formula; space group; theory; remark; result
AgAuS2; P21/c; r2SCAN; -; total spin moment 0.00 μB per formula unit
Ba5Mn3O12; R-3m, No. 166; r2SCAN+U; -; magnetic moment per formula unit 0.00 μB
Li2CrCl4; C2/m, No. 12; PBEsol; -; magnetic moment per formula unit 0.00 μB
Sr7LaTa6V2O24; R3, No. 146; r2SCAN; -; net moment per formula unit 3.07 μB
Ti5O; C2/c, No. 15; r2SCAN; -; magnetic moment per formula unit 0.00 μB
Mg2Co2Ge; P4/mbm; TASK; doubtful; total magnetic moment 0.06 μB per formula unit
vonsenite (Fe3O2(BO3)); -; r2SCAN+U; -; magnetic moment per formula unit 0.00 μB
titanium tritelluride; P21/m, No. 11; vdW-DF-cx; -; net moment 0.00 μB/formula unit
V5Rh4Pd; P4/mmm, No. 123; r2SCAN; -; total magnetic moment 0.00 μB/formula unit
Si31C33; P-43m; r2SCAN; -; magnetic moment 0.00 μB/formula unit
SnSiS3; P21/c, No. 14; r2SCAN+rVV10; -; magnetic moment per formula unit 0.00 μB
Ni2Zn13; P-1, No. 2; r2SCAN; -; total spin moment per formula unit 0.00 μB